r2SCAN meta-GGA predicts that LiTiON [Pmmn, orthorhombic] has an energy above the hull (EAH) of 12 meV/atom, a cohesive energy (E_coh) of 5.71 eV atom⁻¹ and a crystal density of 3.88 g/cm^3.
r2SCAN+rVV10 predicts that C12H16N2O5 [P-1, triclinic] has an energy above the hull (EAH) of 138 meV/atom, a cohesive energy (E_coh) of 4.80 eV atom⁻¹ and a crystal density of 1.50 g/cm^3.
r2SCAN meta-GGA predicts that AgTiF6 [P-1, triclinic] has an energy above the hull (EAH) of 0.0 meV/atom, a cohesive energy (E_coh) of 4.37 eV atom⁻¹ and a crystal density of 4.04 g/cm^3.
r2SCAN meta-GGA predicts that Cs2RbCaF5 [Immm, orthorhombic] has an energy above the hull (EAH) of 49 meV/atom, a cohesive energy (E_coh) of 4.26 eV atom⁻¹ and a crystal density of 4.01 g/cm^3.
r2SCAN+rVV10 predicts that C10H16N4Se3 [P21, monoclinic] has an energy above the hull (EAH) of 181 meV/atom, a cohesive energy (E_coh) of 4.34 eV atom⁻¹ and a crystal density of 2.10 g/cm^3.
r2SCAN+rVV10 predicts that CsNpTiS4 [P-1, triclinic] has an energy above the hull (EAH) of 30 meV/atom, a cohesive energy (E_coh) of 5.06 eV atom⁻¹, a crystal density of 4.51 g/cm^3 and a formation enthalpy with spin-orbit coupling of -1.762 eV atom⁻¹.
r2SCAN+U+rVV10 gives K2PbCoCl6 [P-1, triclinic] an energy above the hull (EAH) of 47 meV/atom, a crystal density of 3.41 g/cm^3 and a formation enthalpy with spin-orbit coupling of -1.571 eV atom⁻¹.
r2SCAN+rVV10 gives CdC12N2H10Br2 [P-1, triclinic] an energy above the hull (EAH) of 191 meV/atom, a cohesive energy (E_coh) of 4.92 eV atom⁻¹ and a crystal density of 2.47 g/cm^3.
r2SCAN+rVV10 gives Ca4HgCl8 [C2/m, monoclinic] an energy above the hull (EAH) of 53 meV/atom, a cohesive energy (E_coh) of 4.08 eV atom⁻¹, a crystal density of 2.82 g/cm^3 and a formation enthalpy with spin-orbit coupling of -2.532 eV atom⁻¹.
r2SCAN+rVV10 gives K3Hg2Cl7 [I4/mmm, tetragonal] an energy above the hull (EAH) of 62 meV/atom, a cohesive energy (E_coh) of 2.66 eV atom⁻¹, a crystal density of 3.62 g/cm^3 and a formation enthalpy with spin-orbit coupling of -1.531 eV atom⁻¹.
r2SCAN+rVV10 gives CsLiAc2Se4 [Cmcm, orthorhombic] an energy above the hull (EAH) of 2 meV/atom, a cohesive energy (E_coh) of 4.67 eV atom⁻¹, a crystal density of 5.67 g/cm^3 and a formation enthalpy with spin-orbit coupling of -2.058 eV atom⁻¹.
r2SCAN meta-GGA predicts that Cs4CuGe2O7 [P-1] has an energy above the hull (EAH) of 11 meV/atom, a cohesive energy (E_coh) of 4.17 eV atom⁻¹ and a crystal density of 4.59 g/cm^3.
r2SCAN+rVV10 gives Ba5Mg2Sb5F [Cmcm] an energy above the hull (EAH) of 0.0 meV/atom, a cohesive energy (E_coh) of 3.79 eV atom⁻¹, a crystal density of 5.10 g/cm^3 and a formation enthalpy with spin-orbit coupling of -1.517 eV atom⁻¹.
r2SCAN+rVV10 gives LaYS3 [P21/m] an energy above the hull (EAH) of 38 meV/atom, a cohesive energy (E_coh) of 6.02 eV atom⁻¹ and a crystal density of 4.31 g/cm^3.
r2SCAN+rVV10 predicts that SrGe2S5 [Fd-3m, cubic] has an energy above the hull (EAH) of 3 meV/atom, a cohesive energy (E_coh) of 4.13 eV atom⁻¹ and a crystal density of 3.31 g/cm^3.
r2SCAN+rVV10 predicts that K5US5 [C2/m, monoclinic] has an energy above the hull (EAH) of 42 meV/atom, a cohesive energy (E_coh) of 3.86 eV atom⁻¹, a crystal density of 2.93 g/cm^3 and a formation enthalpy with spin-orbit coupling of -1.501 eV atom⁻¹.